First-principles data

VRhSi (space group Pnma) | r2SCAN meta-GGA | cell volume V (12 atoms) 165.0 Å³
NiCoMn2O6 (space group R3, No. 146) | r²SCAN+U | cell volume V (hexagonal axes) 287.4 Å³ | number of formula units Z 3
Tl2Cu4Co2S5 (space group I4/mmm, No. 139) | r2SCAN meta-GGA | cell volume V (26 atoms) 468.5 Å³
CsTlC4O4 (space group I-4m2, No. 119) | r2SCAN meta-GGA | cell volume V (20 atoms) 375.2 Å³ | volume per atom 18.76 Å³
Ca4V2O9 (space group P-1, No. 2) | r²SCAN+U | cell volume V (Z = 2) 448.5 Å³
CoCu7 (space group Fmmm, No. 69) | HSE06 hybrid DFT | cell volume V 387.0 Å³ | number of formula units Z 4
CaMgF4 (space group Pmmn, No. 59) | PBE+D3(BJ) | cell volume V (12 atoms) 142.1 Å³
Ti2Ir3In2 (space group R-3m, No. 166) | r2SCAN meta-GGA | cell volume V (hexagonal axes) 363.7 Å³ | number of formula units Z 3
Cs2ZnGe3Te8 (space group P2_12_12_1, No. 19) | DFT (PBEsol) | cell volume V 1951 Å³ | number of atoms in the cell 56
InGaSTe (space group P-3m1) | HSE06+D3(BJ) | cell volume V 213.3 Å³ | number of atoms in the cell 8
Sc3Au2Zn (space group P4/mmm, No. 123) | r2SCAN meta-GGA | cell volume V 114.4 Å³ | number of atoms in the cell 6
RbTlZn2F6 (space group Fm-3m) | HSEsol | cell volume V (Z = 4) 546.0 Å³
CuGeP2 (space group I-42d, No. 122) | DFT (PBEsol) | cell volume V (Z = 4) 293.9 Å³
SnCdO2 (space group P4mm, No. 99) | rev-vdW-DF2 | cell volume V 73.63 Å³ | number of atoms in the cell 4 | volume per atom 18.41 Å³
Mo3Ag (space group Pm-3n) | DFT (PBEsol) | cell volume V (8 atoms) 123.8 Å³
Sn3Si5C4 (space group P3m1, No. 156) | PET-OMat-S (machine-learned potential) | cell volume V 197.8 Å³ | number of formula units Z 1
VCr3Al5 (space group Imm2, No. 44) | DFT (PBEsol) | cell volume V (Z = 2) 246.3 Å³
Li5Ni2Fe5O12 (space group C2) | r²SCAN+U | cell volume V 431.5 Å³ | number of atoms in the cell 48
AgCuAl2 (space group I-4m2, No. 119) | PET-OMat-S (machine-learned potential) | cell volume V (8 atoms) 121.6 Å³ | volume per atom 15.20 Å³
HfTi2Zn3 (space group P4/mmm, No. 123) | HSE06 hybrid DFT | cell volume V (6 atoms) 97.39 Å³
InGa2P2As (space group Imm2, No. 44) | PET-OMat-S (machine-learned potential) | cell volume V (Z = 2) 282.4 Å³ | volume per atom 23.53 Å³
SiGe3 (space group P3m1, No. 156) | DFT (PBEsol) | cell volume V 87.85 Å³ | number of formula units Z 1
NiAs-type iron mononitride | r2SCAN meta-GGA | cell volume V 34.68 Å³ | number of formula units Z 2
MgCdHg2Te4 (space group I-42m) | r2SCAN meta-GGA | cell volume V 559.8 Å³ | number of formula units Z 2